| crystal | symmetry | method | result |
|---|---|---|---|
| Y2V4Ga3C3 | C2/c | r2SCAN meta-GGA | mean Bader basin volume (Y) 14.2 Å³; mean Bader basin volume (V) 10.1 Å³; mean Bader basin volume (Ga) 20.3 Å³; mean Bader basin volume (C) 12.4 Å³ |
| Fr2CrF5 | P4/mmm, tetragonal | r2SCAN+U | mean Bader basin volume (Fr) 38.2 Å³; mean Bader basin volume (Cr) 7.5 Å³; mean Bader basin volume (F) 15.2 Å³ |
| Bi2Mg4O9 | P-3c1, trigonal | r2SCAN meta-GGA | mean Bader basin volume (Bi) 13.0 Å³; mean Bader basin volume (Mg) 4.7 Å³; mean Bader basin volume (O) 14.2 Å³ |
| Sr2Pd3PtBi4 | P-4m2 | r2SCAN+rVV10 | mean Bader basin volume (Sr) 20.5 Å³; mean Bader basin volume (Pd) 23.8 Å³; mean Bader basin volume (Pt) 26.8 Å³; mean Bader basin volume (Bi) 28.2 Å³ |
| CaLaPt2P2 | P-3m1, trigonal | r2SCAN meta-GGA | mean Bader basin volume (Ca) 13.1 Å³; mean Bader basin volume (La) 20.2 Å³; mean Bader basin volume (Pt) 24.4 Å³; mean Bader basin volume (P) 20.5 Å³ |
| SrCaZnAsP | Cmc21, orthorhombic | r2SCAN meta-GGA | mean Bader basin volume (Sr) 20.6 Å³; mean Bader basin volume (Ca) 13.4 Å³; mean Bader basin volume (Zn) 16.0 Å³; mean Bader basin volume (As) 38.1 Å³; mean Bader basin volume (P) 32.3 Å³ |
| BaCd2P2 | P-3m1, trigonal | r2SCAN+rVV10 | mean Bader basin volume (Ba) 26.6 Å³; mean Bader basin volume (Cd) 21.2 Å³; mean Bader basin volume (P) 28.9 Å³ |
| CaMg3In9 | C2/m | r2SCAN meta-GGA | mean Bader basin volume (Ca) 17.9 Å³; mean Bader basin volume (Mg) 7.8 Å³; mean Bader basin volume (In) 32.1 Å³ |
| KMo3O6(PO4)2 | P21/m, monoclinic | r2SCAN+U | mean Bader basin volume (K) 19.3 Å³; mean Bader basin volume (Mo) 9.7 Å³; mean Bader basin volume (P) 2.7 Å³; mean Bader basin volume (O) 15.8 Å³ |
| NH4Te2·NH3 | P1, triclinic | r2SCAN+rVV10 | mean Bader basin volume (N) 17.4 Å³; mean Bader basin volume (H) 3.6 Å³; mean Bader basin volume (Te) 44.2 Å³ |
| Mg4TaNb3N8 | R-3m, rhombohedral | r2SCAN meta-GGA | mean Bader basin volume (Mg) 4.6 Å³; mean Bader basin volume (Ta) 10.2 Å³; mean Bader basin volume (Nb) 10.4 Å³; mean Bader basin volume (N) 13.4 Å³ |
| Rb3Hg2ZnF9 | P-3m1, trigonal | r2SCAN meta-GGA | mean Bader basin volume (Rb) 25.2 Å³; mean Bader basin volume (Hg) 17.3 Å³; mean Bader basin volume (Zn) 8.4 Å³; mean Bader basin volume (F) 14.9 Å³ |
| CsRb3Zn2H8 | P-3m1 | r2SCAN meta-GGA | mean Bader basin volume (Cs) 40.9 Å³; mean Bader basin volume (Rb) 29.9 Å³; mean Bader basin volume (Zn) 18.1 Å³; mean Bader basin volume (H) 14.2 Å³ |
| La2NiRh | Amm2, orthorhombic | r2SCAN meta-GGA | mean Bader basin volume (La) 23.1 Å³; mean Bader basin volume (Ni) 21.3 Å³; mean Bader basin volume (Rh) 25.4 Å³ |
| TiPt7Ge2 | I4/mmm, tetragonal | r2SCAN meta-GGA | mean Bader basin volume (Ti) 8.8 Å³; mean Bader basin volume (Pt) 18.4 Å³; mean Bader basin volume (Ge) 11.2 Å³ |
| Na4Al3Cr(P2O7)4 | P1, triclinic | r2SCAN+U | mean Bader basin volume (Na) 8.6 Å³; mean Bader basin volume (Al) 3.2 Å³; mean Bader basin volume (Cr) 7.6 Å³; mean Bader basin volume (P) 2.8 Å³; mean Bader basin volume (O) 14.7 Å³ |